DFT results

## Ag-Au compound Ag₃Au [P6₃/mmc, No. 194]
r2SCAN+SOC results
volume of the unit cell (Z = 2): 138.5 Å³
volume per atom: 17.31 Å³

## alpha-Ti
PET-OMAD-S (machine-learned potential) results
conventional cell volume (2 atoms): 33.42 Å³
volume per atom: 16.71 Å³

## Ca₃PClI₂ [P4/mmm, No. 123]
PBEsol+D3(BJ) results
unit cell volume (7 atoms): 205.0 Å³

## Mo-Ta-W compound MoTaW₄ [Cmmm, No. 65]
hybrid DFT (HSE06) results
volume of the unit cell: 192.6 Å³
number of formula units Z: 2
volume per atom: 16.05 Å³

## cesium ytterbium aluminum selenide (CsYbAlSe₃) [Cmcm, No. 63]
r2SCAN+rVV10 results
unit cell volume: 727.4 Å³
number of formula units Z: 4

## vanadium nickel selenide (VNi₃Se₄) [P4̄2m, No. 111]
hybrid DFT (HSE06) results
unit cell volume (Z = 1): 151.1 Å³
volume per atom: 18.88 Å³

## Hf-Ti-Ir-Al compound HfTiIrAl₈ [I4/mmm, No. 139]
PBEsol+D3(BJ)-ATM results
cell volume (44 atoms): 697.6 Å³

## InGaPSb [R3m, No. 160]
PET-OMat-S (machine-learned potential) results
cell volume (hexagonal axes): 341.2 Å³
number of formula units Z: 3

## In₄Al₂P₃Sb₃ [P3m1, No. 156]
DFT (PBEsol) results
volume of the conventional unit cell: 337.2 Å³
number of formula units Z: 1

## Mg-Pd-Ag compound MgPd₅Ag₄ [P4/mmm, No. 123]
PET-OMat-S (machine-learned potential) results
cell volume V (Z = 1): 164.5 Å³

## Mn5Ga3 [Cmmm]
DFT (r2SCAN) results
volume of the conventional unit cell (16 atoms): 226.6 Å³
volume per atom: 14.16 Å³

## chalcopyrite AgInTe₂
HSE06+D3 results
cell volume V: 517.1 Å³
number of atoms in the cell: 16
volume per atom: 32.32 Å³

## zirconium tantalum platinum germanide (ZrTa₃Pt₂Ge₄) [Cm, No. 8]
PET-OMAD-S (machine-learned potential) results
volume of the unit cell (Z = 2): 330.8 Å³

## K2CP2 [C2/m]
LAK results
volume of the unit cell: 287.9 Å³
number of formula units Z: 2

## thorium zirconium fluoride (ThZrF₈) [P4̄2m, No. 111]
DFT (r2SCAN) results
unit cell volume: 127.2 Å³
number of formula units Z: 1

## tantalum telluride (TaTe) [Pnma, No. 62]
DFT (r2SCAN) results
cell volume V: 176.4 Å³
number of atoms in the cell: 8